Crystal & Space group & Theory & Theoretical direct band gap [eV] \\
\hline
HgCd3Se2Te2 & Cmm2 & TPSSh & 0.828 \\